crystal; space group; functional; result
Cs₂ThBr₈; No. 12; r2SCAN+rVV10; "Th quadrupolar coupling constant C_Q (absolute value) 1111 MHz; highest Th NQR frequency 333 MHz"
KCeMgBr₆; No. 163; r2SCAN+U; "Mg quadrupolar coupling constant C_Q (absolute value) 0.542 MHz; highest Mg NQR frequency 0.163 MHz; principal component of the electric field gradient at the bromine site -9.84 ×10²¹ V/m²; EFG asymmetry parameter η at the Br site 0.51; Br quadrupolar coupling constant C_Q (absolute value) 73.4 MHz; highest Br NQR frequency 38.2 MHz"
ZnGaSn₂; No. 123; r2SCAN meta-GGA; "Ga quadrupolar coupling constant C_Q (absolute value) 10.2 MHz; highest Ga NQR frequency 5.11 MHz; principal component of the electric field gradient at the tin site -2.96 ×10²¹ V/m²; EFG asymmetry parameter η at the Sn site 0.18"
TiNbGe₂Sb₂; No. 99; r2SCAN meta-GGA; "Nb quadrupolar coupling constant C_Q (absolute value) 41.0 MHz; highest Nb NQR frequency 6.83 MHz; principal component of the electric field gradient at the germanium site -13.5 ×10²¹ V/m²; EFG asymmetry parameter η at the Ge site 0.08; Ge quadrupolar coupling constant C_Q (absolute value) 64.0 MHz; highest Ge NQR frequency 10.7 MHz"
Ba₆PtAs₂N; No. 14; r2SCAN+rVV10; "N quadrupolar coupling constant C_Q (absolute value) 0.500 MHz; highest N NQR frequency 0.484 MHz"
Ca₂BrClF₂; No. 99; r2SCAN+rVV10; "Cl quadrupolar coupling constant C_Q (absolute value) 8.72 MHz; highest Cl NQR frequency 4.36 MHz; principal component of the electric field gradient at the fluorine site 0.65 ×10²¹ V/m²; EFG asymmetry parameter η at the F site 0.63"
SrCaAu2P2; P-3m1; r2SCAN meta-GGA; "Ca quadrupolar coupling constant C_Q (absolute value) 0.064 MHz; highest Ca NQR frequency 0.014 MHz; principal component of the electric field gradient at the phosphorus site -6.12 ×10²¹ V/m²; EFG asymmetry parameter η at the P site 0.00"
HfTi₂NbN₄; No. 10; r2SCAN meta-GGA; "Nb quadrupolar coupling constant C_Q (absolute value) 7.73 MHz; highest Nb NQR frequency 1.26 MHz"